AgSc5S8 (F-43m) by r2SCAN → formation energy -1.95 eV/atom
MgAs₂O₆ (#162), temperature: 300 by r2SCAN → κL,c(300 K) from DFT (r2SCAN) + phonon BTE 9.39 W m-1 K-1
In₄P₂AsSb (#82) by PBEsol → isotropic shear modulus μ (Hill approximation) 27.18 GPa, polycrystalline Young's modulus (Hill) 70.26 GPa, elastic stiffness coefficient c11 80.56 GPa, elastic stiffness coefficient c12 44.32 GPa, elastic stiffness coefficient c13 44.76 GPa, elastic stiffness coefficient c33 79.33 GPa
Mn₄Co₈GaSi₃ (#166) by r2SCAN → average Bader charge of Mn 0.60 e, average Bader charge of Co -0.38 e, average Bader charge of Ga 0.22 e, average Bader charge of Si 0.15 e